First-principles data

According to r2SCAN, Ca6RhAg2 [P-62m] has a Ca 3d partial density of states at the Fermi level per eV per Ca atom of 0.32, a Rh 4d partial density of states at the Fermi level per eV per Rh atom of 0.20 and an Ag 4d partial density of states at the Fermi level per eV per Ag atom of 0.018.

According to r2SCAN, Pd6Ag2Sn [C2/m] has a Pd 4d partial density of states at the Fermi level per eV per Pd atom of 0.32, an Ag 4d partial density of states at the Fermi level per eV per Ag atom of 0.056, a Sn 5s partial density of states at the Fermi level per eV per Sn atom of 0.065 and a Sn 5p partial density of states at the Fermi level per eV per Sn atom of 0.41.

According to r2SCAN, Y3NiPt2In3 [P-62m] has an Y 4d partial density of states at the Fermi level per eV per Y atom of 1.02, a Ni 3d partial density of states at the Fermi level per eV per Ni atom of 0.64, a Pt 5d partial density of states at the Fermi level per eV per Pt atom of 0.19, an In 5s partial density of states at the Fermi level per eV per In atom of 0.030 and an In 5p partial density of states at the Fermi level per eV per In atom of 0.76.

According to r2SCAN+rVV10, Y5PtTe4 [I4/mmm] has an Y 4d partial density of states at the Fermi level per eV per Y atom of 0.68, a Pt 5d partial density of states at the Fermi level per eV per Pt atom of 0.11, a Te 5s partial density of states at the Fermi level per eV per Te atom of 0.007 and a Te 5p partial density of states at the Fermi level per eV per Te atom of 0.058.

According to r2SCAN, YIrIn4 [Pmma] has an Y 4d partial density of states at the Fermi level per eV per Y atom of 0.59, an Ir 5d partial density of states at the Fermi level per eV per Ir atom of 0.32, an In 5s partial density of states at the Fermi level per eV per In atom of 0.068 and an In 5p partial density of states at the Fermi level per eV per In atom of 0.13.

At the r2SCAN+rVV10 level, CaLa3P4 [Pm-3m] shows a Ca 3d partial density of states at the Fermi level per eV per Ca atom of 0.17, a La 5d partial density of states at the Fermi level per eV per La atom of 0.23, a La 4f partial density of states at the Fermi level per eV per La atom of 0.12 and a P 3p partial density of states at the Fermi level per eV per P atom of 1.01.

According to r2SCAN, Nb12MoSn3 [Pmmm] has a Nb 4d partial density of states at the Fermi level per eV per Nb atom of 0.92, a Mo 4d partial density of states at the Fermi level per eV per Mo atom of 0.36, a Sn 5s partial density of states at the Fermi level per eV per Sn atom of 0.025 and a Sn 5p partial density of states at the Fermi level per eV per Sn atom of 0.16.

At the r2SCAN level, V4FeNi15 [P4/mmm] shows a V 3d partial density of states at the Fermi level per eV per V atom of 2.04, a Fe 3d partial density of states at the Fermi level per eV per Fe atom of 0.27 and a Ni 3d partial density of states at the Fermi level per eV per Ni atom of 0.50.